Calculated properties

| Formula | Symmetry | Case | Method | Remark | Result |
|---|---|---|---|---|---|
| Sr2Hf7O16 | R-3 | electrons | HSE06 + spin-orbit coupling | - | Seebeck coefficient at 600 K (doping 1e+18 per cm³) -755 μV/K; Seebeck coefficient at 600 K (doping 1e+19 per cm³) -557 μV/K; Seebeck coefficient at 600 K (doping 1e+20 per cm³) -358 μV/K; Seebeck coefficient at 600 K (doping 1e+21 per cm³) -164 μV/K |
| DyGeLi | P6̄2m, #189 | holes | r2SCAN + spin-orbit coupling | The undoped crystal's own electrons and holes change the coefficient by 10 μV/K or more up to 10²⁰ per cm³ at 300 K, up to 10²⁰ at 600 K and up to 10²¹ at 900 K, and the second set's often at heavier doping and lower temperature too. Those values, of which some even have their sign reversed, hang on the overlap, and on giving electrons and holes the same relaxation time. r2SCAN can close a real gap. In the DFT code and without spin-orbit coupling, HSE06 gives these bands no gap | Seebeck coefficient at 600 K (doping 1e+18 per cm³) -35 μV/K; Seebeck coefficient at 600 K (doping 1e+19 per cm³) -31 μV/K; Seebeck coefficient at 600 K (doping 1e+20 per cm³) 13 μV/K; Seebeck coefficient at 600 K (doping 1e+21 per cm³) 69 μV/K |
| In₂SnTe₄ | I4̄, #82 | electrons | r2SCAN + spin-orbit coupling | The undoped crystal's own electrons and holes change the coefficient by 10 μV/K or more up to 10¹⁸ per cm³ at 600 K and up to 10¹⁹ at 900 K, and the second set's often at heavier doping and lower temperature too. Those values hang on the gap, and on giving electrons and holes the same relaxation time. r2SCAN usually makes a gap too narrow. HSE06 gives these bands a gap of 0.66 eV | Seebeck coefficient at 600 K (doping 1e+18 per cm³) -231 μV/K; Seebeck coefficient at 600 K (doping 1e+19 per cm³) -244 μV/K; Seebeck coefficient at 600 K (doping 1e+20 per cm³) -100 μV/K; Seebeck coefficient at 600 K (doping 1e+21 per cm³) -89 μV/K |
| AgInSSe | Cc, #9 | holes | r2SCAN + spin-orbit coupling | The undoped crystal's own electrons and holes change the coefficient by 10 μV/K or more up to 10¹⁹ per cm³ at 900 K, and the second set's often at heavier doping and lower temperature too. Those values, of which some even have their sign reversed, hang on the gap, and on giving electrons and holes the same relaxation time. r2SCAN usually makes a gap too narrow. HSE06 gives these bands a gap of 1.22 eV | Seebeck coefficient at 600 K (doping 1e+18 per cm³) 616 μV/K; Seebeck coefficient at 600 K (doping 1e+19 per cm³) 430 μV/K; Seebeck coefficient at 600 K (doping 1e+20 per cm³) 251 μV/K; Seebeck coefficient at 600 K (doping 1e+21 per cm³) 119 μV/K |
| C₁₂H₁₆Br₂N₂Na₂O₇S₂ | C2, #5 | holes | r2SCAN + spin-orbit coupling | The holes are so heavy that they may hop rather than move in bands, which the calculation assumes | Seebeck coefficient at 600 K (doping 1e+18 per cm³) 782 μV/K; Seebeck coefficient at 600 K (doping 1e+19 per cm³) 583 μV/K; Seebeck coefficient at 600 K (doping 1e+20 per cm³) 384 μV/K; Seebeck coefficient at 600 K (doping 1e+21 per cm³) 176 μV/K |
| HgSe₂Zn | Pmn2₁, #31 | holes | r2SCAN + spin-orbit coupling | The undoped crystal's own electrons and holes change the coefficient by 10 μV/K or more up to 10¹⁸ per cm³ at 600 K and up to 10¹⁹ at 900 K, and the second set's often at heavier doping and lower temperature too. Those values, of which some even have their sign reversed, hang on the gap, and on giving electrons and holes the same relaxation time. r2SCAN usually makes a gap too narrow. HSE06 gives these bands a gap of 0.81 eV | Seebeck coefficient at 600 K (doping 1e+18 per cm³) 153 μV/K; Seebeck coefficient at 600 K (doping 1e+19 per cm³) 328 μV/K; Seebeck coefficient at 600 K (doping 1e+20 per cm³) 164 μV/K; Seebeck coefficient at 600 K (doping 1e+21 per cm³) 68 μV/K |
| AlGeP | P3m1, #156 | holes | r2SCAN + spin-orbit coupling | The undoped crystal's own electrons and holes change the coefficient by 10 μV/K or more up to 10¹⁸ per cm³ at 900 K, and the second set's often at heavier doping and lower temperature too. Those values hang on the gap, and on giving electrons and holes the same relaxation time. r2SCAN usually makes a gap too narrow. HSE06 gives these bands a gap of 1.20 eV | Seebeck coefficient at 600 K (doping 1e+18 per cm³) 511 μV/K; Seebeck coefficient at 600 K (doping 1e+19 per cm³) 318 μV/K; Seebeck coefficient at 600 K (doping 1e+20 per cm³) 157 μV/K; Seebeck coefficient at 600 K (doping 1e+21 per cm³) 41 μV/K |
| Ag₂SiO₃ (silver metasilicate) | P2₁2₁2₁, #19 | holes | r2SCAN + spin-orbit coupling | The undoped crystal's own electrons and holes change the coefficient by 10 μV/K or more up to 10¹⁹ per cm³ at 900 K, and the second set's often at heavier doping and lower temperature too. Those values, of which some even have their sign reversed, hang on the gap, and on giving electrons and holes the same relaxation time. r2SCAN usually makes a gap too narrow. HSE06 gives these bands a gap of 2.00 eV | Seebeck coefficient at 600 K (doping 1e+18 per cm³) 724 μV/K; Seebeck coefficient at 600 K (doping 1e+19 per cm³) 528 μV/K; Seebeck coefficient at 600 K (doping 1e+20 per cm³) 331 μV/K; Seebeck coefficient at 600 K (doping 1e+21 per cm³) 148 μV/K |
| BaTi2O5 | C2 | electrons | HSE06 + spin-orbit coupling | - | Seebeck coefficient at 600 K (doping 1e+18 per cm³) -608 μV/K; Seebeck coefficient at 600 K (doping 1e+19 per cm³) -410 μV/K; Seebeck coefficient at 600 K (doping 1e+20 per cm³) -219 μV/K; Seebeck coefficient at 600 K (doping 1e+21 per cm³) -72 μV/K |
| AlGa₃O₆ | P1̄, #2 | electrons | HSE06 + spin-orbit coupling | - | Seebeck coefficient at 600 K (doping 1e+18 per cm³) -433 μV/K; Seebeck coefficient at 600 K (doping 1e+19 per cm³) -240 μV/K; Seebeck coefficient at 600 K (doping 1e+20 per cm³) -85 μV/K |
| InLaOSe₂ | P4/nmm, #129 | electrons | HSE06 + spin-orbit coupling | - | Seebeck coefficient at 600 K (doping 1e+18 per cm³) -600 μV/K; Seebeck coefficient at 600 K (doping 1e+19 per cm³) -402 μV/K; Seebeck coefficient at 600 K (doping 1e+20 per cm³) -214 μV/K; Seebeck coefficient at 600 K (doping 1e+21 per cm³) -105 μV/K |
| KNaTe | Pnma, #62 | electrons | HSE06 + spin-orbit coupling | - | Seebeck coefficient at 600 K (doping 1e+18 per cm³) -395 μV/K; Seebeck coefficient at 600 K (doping 1e+19 per cm³) -205 μV/K; Seebeck coefficient at 600 K (doping 1e+20 per cm³) -67 μV/K |